crystal & space group & method & E_em(Mn²⁺) from r²SCAN+U [eV] \\
\hline
CaSeO4·2H2O & C2/c & r2SCAN+U, scaled to measurement & 1.96 \\